Calculated properties

* YCu3Al2 in Cmmm: DFT (PBEsol) conventional cell volume 185.4 Å³, number of formula units Z 2
* Bi2TaNbO8 in P2, No. 3: DFT (PBEsol) unit-cell volume 157.5 Å³, number of atoms in the cell 12, volume per atom 13.13 Å³
* PbPd2TiO5 in Cmmm, No. 65: DFT (r2SCAN) unit cell volume (36 atoms) 466.6 Å³
* NaSnBi in P63mc, No. 186: r²SCAN+rVV10 unit cell volume 195.4 Å³, number of formula units Z 2, volume per atom 32.57 Å³
* Ti5Fe3 in Immm, No. 71: DFT (r2SCAN) unit cell volume 224.8 Å³, number of atoms in the cell 16, volume per atom 14.05 Å³
* monoclinic SrAl2O4: DFT (r2SCAN) cell volume V (28 atoms) 383.6 Å³
* ThFe2Zn2 in I4/mmm, No. 139: DFT (r2SCAN) unit cell volume 174.8 Å³, number of formula units Z 2
* Cs3LuBr6 in Fm-3m, No. 225: DFT (PBEsol) volume of the unit cell 1760 Å³, number of formula units Z 4
* YScCo4Si2B2 in P4/mmm: DFT (r2SCAN) volume of the unit cell (Z = 1) 126.0 Å³, volume per atom 12.60 Å³
* CsKPdSi2 in P-6m2: vdW-DF-C09 cell volume V (5 atoms) 194.2 Å³
* Hf3ZrN4 in P-6m2, No. 187: DFT (r2SCAN) conventional cell volume 93.78 Å³, number of atoms in the cell 8
* MgPb2 in Pnma, No. 62: DFT (r2SCAN) unit-cell volume (Z = 4) 334.4 Å³, volume per atom 27.87 Å³
* TiGeO4 in I41/a, No. 88: DFT (r2SCAN) unit cell volume (24 atoms) 227.2 Å³
* Na2AuBi in Cmcm: PET-OMat-S (machine-learned potential) volume of the conventional unit cell (16 atoms) 442.1 Å³, volume per atom 27.63 Å³
* As2Se3 in C2/m: r²SCAN+D4 unit cell volume (Z = 4) 487.8 Å³, volume per atom 24.39 Å³
* Ni4AlPSe4 in P-3m1: r²SCAN+rVV10 volume of the unit cell (Z = 2) 348.6 Å³
* TiMn7Ge4 in C2/m, No. 12: DFT (PBEsol) conventional cell volume 297.8 Å³, number of atoms in the cell 24
* Ni3SnTe4 in R3m, No. 160: r²SCAN+rVV10 volume of the conventional unit cell (hexagonal axes) 518.4 Å³, number of atoms in the cell 24
* Cs2TiTe2S in C2/m, No. 12: r²SCAN+rVV10 volume of the conventional unit cell 1015 Å³, number of formula units Z 4
* Sc8Pt4Cu2ZnCd in P2/m, No. 10: PET-OMAD-S (machine-learned potential) volume of the unit cell 279.2 Å³, number of formula units Z 1
* Sr2H4SeS3 in Cm, No. 8: PET-MAD-S 1.6+D3(BJ) (machine-learned potential) unit cell volume 446.5 Å³, number of atoms in the cell 20
* BaCaYTaO6 in F-43m, No. 216: DFT (PBE) unit-cell volume 600.0 Å³, number of atoms in the cell 40
* GeSi3O8 in P3, No. 143: DFT (r2SCAN) unit cell volume 193.8 Å³, number of formula units Z 1
* Sr5Ca4Mg in P4/mmm: DFT (r2SCAN) cell volume V 472.7 Å³, number of atoms in the cell 10, volume per atom 47.27 Å³
* Zr4SSe7 in P3m1, No. 156: GFN1-xTB (tight binding) (remark: doubtful: it relaxed to a cell whose proportions differ from the given one's by over 8%) unit-cell volume 288.6 Å³, number of formula units Z 1, volume per atom 24.05 Å³
* ZnB2O4 in Pna21, No. 33: DFT (r2SCAN) unit cell volume 234.4 Å³, number of atoms in the cell 28
* Rb4K4Ag4AsP3 in Cm, No. 8: DFT (PBEsol) unit-cell volume (32 atoms) 935.2 Å³
* paraelectric LiNbO3 in R-3c, No. 167: mBEEF unit cell volume (hexagonal axes) 314.4 Å³, number of formula units Z 6, volume per atom 10.48 Å³
* RbSiH2 in C2: MS0 volume of the conventional unit cell 395.6 Å³, number of atoms in the cell 16
* Cs12Ag2S5 in Imm2, No. 44: DFT (PBE) volume of the unit cell 2028 Å³, number of formula units Z 2
* Hf6GaSn in P-6m2, No. 187: PET-OMat-S (machine-learned potential) cell volume V (Z = 1) 168.4 Å³
* PbZn19Sn2S19 in P3m1, No. 156: DFT (r2SCAN) unit cell volume 845.4 Å³, number of atoms in the cell 41